Calculated properties

Crystal & Symmetry & Functional & Remark & Result \\
\hline
ScSbS3 & P21/m & HSE06 + SOC & - & intrinsic S at 600 K 127 μV K⁻¹; intrinsic S at 900 K 75 μV K⁻¹ \\
Cd2ZnO3 & Imm2 & r2SCAN + SOC & The undoped crystal's own electrons and holes change the coefficient by 10 μV/K or more up to 10¹⁸ per cm³ at 300 K, up to 10²⁰ at 600 K and up to 10²⁰ at 900 K, and the second set's often at heavier doping and lower temperature too. Those values, of which some even have their sign reversed, hang on the gap, and on giving electrons and holes the same relaxation time. r2SCAN usually makes a gap too narrow. HSE06 gives these bands a gap of 1.25 eV & intrinsic S at 300 K -296 μV K⁻¹; intrinsic S at 600 K -146 μV K⁻¹; intrinsic S at 900 K -107 μV K⁻¹ \\